Calculated properties

We ran PET-MAD-S 1.6 (machine-learned potential) on WRh3 in I4/mmm and found that its unit-cell volume (16 atoms) is 226.0 Å³.
We ran PET-OMat-S (machine-learned potential) on Ni5Ge2Al3 in P4/mmm and found that its cell volume V is 123.9 Å³ and its number of formula units Z is 1.
We ran r2SCAN on LiNbO3-type ZnGeO3 in R3c and found that its unit-cell volume (hexagonal axes) is 285.9 Å³, its number of formula units Z is 6 and its volume per atom is 9.529 Å³.
When Heusler Ru2HfSn is calculated with PBEsol, the unit-cell volume is 258.4 Å³ and the number of formula units Z is 4.